DFT results

When Y2As in P-3m1 is calculated with DFT-PBE, the total magnetic moment is 0.00 μB per formula unit. When Ti2CBr2 in R-3m, #166 is calculated with r2SCAN+rVV10, the total spin moment is 0.00 μB per formula unit. We ran DFT-r2SCAN on CoGa2Al in Cmcm and found that its total magnetization per formula unit is 0.00 μB. When AgTlNa2Br4 in P4/mmm, #123 is calculated with optB86b-vdW, the net magnetic moment is 0.00 μB/formula unit. We ran r2SCAN+U on FeMnSr2O6 in Cc, #9 and found that its net magnetic moment is 0.00 μB/formula unit. We ran DFT-r2SCAN on TlHg2Sr in P4/mmm, #123 and found that its magnetic moment per formula unit is 0.00 μB. When BaCo2Cl6 in P-31m is calculated with DFT-r2SCAN (remark: another spin order may be lower), the net magnetic moment is 6.00 μB per formula unit. We ran DFT-r2SCAN on PuPdTlS3 in Cmcm, #63 and found that its total spin moment is 0.00 μB/formula unit. We ran vdW-DF on Fe2OSe in R-3m, #166 (remark: not the ground state) and found that its net magnetic moment is 7.28 μB/formula unit. When TaYEu2O7 in Cmcm, #63 is calculated with DFT-r2SCAN, the total moment μ_tot is 12.00 μB per formula unit. When Ac4GeSe3 in I4/mmm is calculated with DFT-r2SCAN, the net moment per formula unit is 0.00 μB. We ran DFT-r2SCAN on Be2RhTi in Fm-3m, #225 and found that its total magnetic moment is 0.00 μB per formula unit. When ZnCu2SiTeS3 in Cm, #8 is calculated with r2SCAN+rVV10, the total magnetization per formula unit is 0.00 μB. When SnTi2B2 in P-6m2, #187 is calculated with DFT-r2SCAN, the magnetic moment per formula unit is 0.00 μB. We ran r2SCAN+rVV10 on BaSi in Cmcm, #63 and found that its total spin moment per formula unit is 0.00 μB. When RuLaKH6 in F-43m, #216 is calculated with DFT-r2SCAN, the total magnetic moment is 0.00 μB per formula unit. We ran r2SCAN+D4 on GaGeTe in P63mc and found that its magnetic moment per formula unit is 0.00 μB. We ran DFT-r2SCAN on fergusonite TaGdO4 in C2/c, #15 (remark: other calculations of this phase find no net moment) and found that its total magnetic moment is 7.00 μB per formula unit. We ran RPBE on Zn3Mn in P63/mmc, #194 and found that its magnetic moment per formula unit is 3.06 μB. We ran rSCAN on La2ZnVO6 in P4/mmm (remark: another spin order may be lower) and found that its magnetic moment is 1.1 μB per formula unit. We ran r2SCANh on double perovskite RuNiLa2O6 and found that its total magnetization per formula unit is 0.00 μB. When Zr2WO7 in P21/c is calculated with r2SCAN+rVV10, the total moment μ_tot is 0.00 μB per formula unit. We ran DFT-r2SCAN on Al8Fe4Sc in I4/mmm, #139 and found that its total spin moment per formula unit is 6.66 μB. We ran r2SCAN+rVV10 on AlHg2AgSe4 in I-42m, #121 and found that its magnetic moment is 0.00 μB per formula unit. We ran DFT-r2SCAN on Sr3AuPO2 in Pmm2 (remark: the magnetic order is undecided) and found that its magnetic moment per formula unit is 0.09 μB. When V2KBr3Cl3 in Cm, #8 is calculated with DFT-HSE06 (remark: another spin order may be lower), the total spin moment is 5.00 μB per formula unit. We ran r2SCAN+rVV10 on HgTlLiSe2 in P42/mmc, #131 and found that its total moment μ_tot is 0.00 μB per formula unit. When MoNa3O4 in I-42m, #121 is calculated with DFT-HSE06 (remark: another spin order may be lower), the magnetic moment per formula unit is 1.00 μB. When NiSi3P4 in I-42m is calculated with r2SCAN+rVV10, the net magnetic moment is 0.00 μB/formula unit. We ran DFT-r2SCAN on GaAuGeO5 in P-1, #2 and found that its magnetic moment is 0.00 μB/formula unit. We ran DFT-HSE06 on corundum-type Ta2Mg4O9 and found that its total magnetization per formula unit is 0.00 μB. When Cu2SrNaP2 in P-3m1, #164 is calculated with DFT-r2SCAN, the magnetic moment per formula unit is 0.00 μB.